Simulation summary

When the zinc ruthenium boride ZnRu2B2 in P4/mbm, no. 127 (in the unit cell of MgRu2B2) is calculated with r2SCAN+SOC, the computed Eg is 0.00 eV.